DFT results

monoclinic Cu2GaTe2S in Cc, No. 9 by HSE06 → computed band gap in the presence of spin-orbit coupling 0.00 eV
rhombohedral LuOH in R-3m, No. 166 by PBEsol → lowest zone-center optical phonon frequency (negative if imaginary) 93.94 1/cm, ⟨ε_∞⟩ 5.130, directionally averaged long-wavelength refractive index 2.265, optical birefringence (extraordinary minus ordinary) -0.091